Calculated properties

Calculations on In4Al3N2As5 (R3m) with GFN1-xTB (tight binding) yield an atomic volume of 21.4 Å3/atom.